Simulation summary

r2SCAN meta-GGA predicts that FeNi3 (space group P4/mmm) has a theoretical band gap of 0.00 eV. HSE06 with spin–orbit coupling predicts that TaFeP (space group Pnma) has a relaxation-time-normalized electrical conductivity of the undoped crystal at 300 K of 92 ×10¹⁸ per Ω m s, a relaxation-time-normalized electrical conductivity of the undoped crystal at 600 K of 92 ×10¹⁸ per Ω m s and a relaxation-time-normalized electrical conductivity of the undoped crystal at 900 K of 93 ×10¹⁸ per Ω m s.